Simulation summary

Formula  Space group  System  Method  Remark  Result
Sc2PdAl  P4/mmm  -  r2SCAN meta-GGA  -  resistivity times mean free path along worst axis 21.2 ×10⁻¹⁶ Ω m²
Sc17Ti18N36  I-4m2, #119  -  r2SCAN meta-GGA  -  magnetic moment 0.00 μB per atom
MnNbN  P4/nmm  double counting: following, bands: r2scan, kelvin: 600  r2SCAN+DMFT at 600 K, paramagnetic  -  paramagnet's gap by DMFT 0.0 eV; lasting local moment by DMFT 0.87 μB; instantaneous local moment by DMFT 2.07 μB
C10H6Cu2N4  C2/c, #15  -  r2SCAN+rVV10  -  mean Bader charge (Cu) 0.73 e; mean Bader charge (C) 0.26 e; mean Bader charge (N) -1.16 e; mean Bader charge (H) 0.10 e
Rb2Hg3S4  Ibam, #72  hydrogen interstitial (H_i), in the growth that favours it most  r2SCAN+rVV10 with HSE06 band edges  further charges may be stable  formation energy with Fermi level in mid gap 0.91 eV
In5SbAlP7  R3m, #160  -  HSE06 hybrid DFT  -  theoretical band gap 0.29 eV
AgCN  R3m  -  HSE06+D3  doubtful: it relaxed to a cell whose proportions differ from the given one's by over 8%  volume 20.2 Å³ per atom
CaCrS2  P4/nmm, #129  -  r2SCAN meta-GGA  -  formation energy -1.42 eV per atom
HgCd2O3  R-3m  -  r2SCAN meta-GGA  -  mean electronic permittivity 5.72
Mo2TiSe6  C2/m, #12  on the lattice of Zr2TiSe6  MS-B86bl  -  density of states within about 0.2 eV of the Fermi level 0.416 states/eV per atom
MgIn2Te4  P-42m  -  r2SCAN+rVV10  -  electron mass (in the ab plane) 0.16 m_e; electron mass (along c) 0.21 m_e
cubic ZnS  -  sulfur interstitial (S_i)  HSE06 hybrid DFT  -  transition level above valence band (+1/0) 0.61 eV; transition level below conduction band (+1/0) 2.76 eV; transition level above valence band (0/-2) 3.33 eV; transition level below conduction band (0/-2) 0.04 eV
HfZrO4  Cmmm, #65  nitrogen incorporated on the oxygen sublattice (N_O), site 4g at 0.3 0 0  r2SCAN with HSE06 band edges  -  transition level above valence band (0/-1) 1.79 eV; transition level below conduction band (0/-1) 3.51 eV
CsAgF5  C2/m, #12  -  WC  -  theoretical band gap 0.00 eV
SbAsTe3  C2/m, #12  -  r2SCAN + SOC  The undoped crystal's own electrons and holes change the coefficient by 10 μV/K or more up to 10¹⁸ per cm³ at 300 K, up to 10¹⁹ at 600 K and up to 10²⁰ at 900 K, and the second set's often at heavier doping and lower temperature too. Those values, of which some even have their sign reversed, hang on the gap, and on giving electrons and holes the same relaxation time. r2SCAN usually makes a gap too narrow. HSE06 gives these bands a gap of 0.35 eV  undoped conductivity over relaxation time (best conducting, 300 K) 0.14 ×10¹⁸ per Ω m s; undoped conductivity over relaxation time (best conducting, 600 K) 2.1 ×10¹⁸ per Ω m s; undoped conductivity over relaxation time (best conducting, 900 K) 6.5 ×10¹⁸ per Ω m s; undoped conductivity over relaxation time (second, 300 K) 0.079 ×10¹⁸ per Ω m s; undoped conductivity over relaxation time (second, 600 K) 1.1 ×10¹⁸ per Ω m s; undoped conductivity over relaxation time (second, 900 K) 4.3 ×10¹⁸ per Ω m s
Ba4Ti3O10  Fmm2  Al on Ti's site, site 8c at 0 0.14 0.49  HSE06 hybrid DFT  further charges may be stable  transition level above valence band (+1/-1) 0.72 eV; transition level below conduction band (+1/-1) 3.12 eV
GaSnON  Pca2_1, #29  -  r2SCAN+rVV10  -  energy above hull 76 meV/atom; cohesive energy 4.55 eV/atom; density 5.81 g/cm³; formation energy with spin-orbit coupling -1.008 eV/atom
UCl2F2  C2/m, #12  -  r2SCAN+rVV10 shifted to the HSE06 gap  -  onset of direct absorption at 1 per μm 3.56 eV; theoretical onset above band gap 0.11 eV; onset of direct absorption at 10 per μm 5.94 eV; direct absorption at 589 nm 0.00 per μm; efficiency of an ideal solar cell 0.5 μm thick by direct absorption 1.0 %
LiY2RuO6  C2/m, #12  at 20 GPa  r2SCANh  -  largest spin moment on one atom 2.066 μB
thenardite-type Cd2SiO4  -  -  HSE06 hybrid DFT  -  theoretical least direct gap 3.32 eV; theoretical band gap with spin-orbit coupling 3.21 eV
BiCuO3  Pnma, #62  -  r2SCAN + SOC  The undoped crystal's own electrons and holes change the coefficient by 10 μV/K or more up to 10¹⁸ per cm³ at 600 K and up to 10²⁰ at 900 K, and the second set's often at heavier doping and lower temperature too. Those values, of which some even have their sign reversed, hang on the gap, and on giving electrons and holes the same relaxation time. r2SCAN usually makes a gap too narrow  undoped conductivity over relaxation time (a, 600 K) 0.0072 ×10¹⁸ per Ω m s; undoped conductivity over relaxation time (a, 900 K) 0.14 ×10¹⁸ per Ω m s; undoped conductivity over relaxation time (b, 600 K) 0.0086 ×10¹⁸ per Ω m s; undoped conductivity over relaxation time (b, 900 K) 0.18 ×10¹⁸ per Ω m s; undoped conductivity over relaxation time (c, 600 K) 0.0061 ×10¹⁸ per Ω m s; undoped conductivity over relaxation time (c, 900 K) 0.12 ×10¹⁸ per Ω m s
Pd2B(110) slab  Pnnm, #58  outermost layer Pd, subsurface Pd and 2 B  r2SCAN meta-GGA  -  surface energy 1.46 J/m²
C8H9NOTe  P-1, #2  at 1.5 GPa  PET-MAD-S 1.6+D3(BJ) (machine-learned potential)  -  volume 9.7 Å³ per atom
Fe2BP3O12  P6_3/m, #176  neutral vacant boron site (Va_B), B-rich  r2SCAN+U  -  change of net moment 1 μB
TaCo2Cu  P4/mmm, #123  -  r2SCAN meta-GGA  -  states at Fermi level with spin-orbit coupling 0.12 per eV per atom; cohesive energy with spin-orbit coupling 5.18 eV/atom
PbBiCuO2Te  P4/nmm, #129  -  r2SCAN+rVV10  -  volume 19.4 Å³ per atom
Cu3AsS4  P-43m, #215  -  r2SCAN meta-GGA  -  mean Bader basin volume (Cu) 13.3 Å³; mean Bader basin volume (As) 16.4 Å³; mean Bader basin volume (S) 22.3 Å³
Ba2IrSi  R3m  -  r2SCAN+rVV10  -  wavelength (dip in reflectance) 400 nm; reflectance (dip in reflectance) 36 %
LiLa2VO6  P-1, #2  -  r2SCAN meta-GGA  -  mean on site force constant (Li) 76 N/m; mean on site force constant (La) 196 N/m; mean on site force constant (V) 800 N/m; mean on site force constant (O) 197 N/m
C8H6CdCl2N4  Cmcm, #63  -  r2SCAN and r2SCAN+rVV10  has imaginary modes  static dielectric constant 4.7
Ga4Al4TeSe7  P3m1  neutral Se vacancy (site 7 of 7), 48-atom cell  rVV10  -  theoretical widest gap near the Fermi level 0.369 eV; theoretical gap between filled and empty levels 0.369 eV
γ-Ti3O5  -  -  r2SCAN+U  has imaginary modes; without LO-TO splitting  highest zone-center phonon 703 cm⁻¹